Simulation summary

When PbAl<sub>9</sub>P<sub>9</sub>Te<sub>2</sub>S<sub>36</sub> [P1] is calculated with HSE06 with spin-orbit coupling, the linear coefficient of the conduction edge's spin splitting in HSE06 is 1.17 eV Å, the overall share of the conduction edge's spins on one axis in HSE06 is 100 %, the excess of the least direct gap over the band gap with spin-orbit coupling in HSE06 is 0.17 eV, the overall share of the valence edge's spins on one axis in HSE06 is 92 %, the share of Rashba's pattern in the conduction edge's spins in HSE06 is 45 % and the share of Rashba's pattern in the valence edge's spins in HSE06 is 34 %.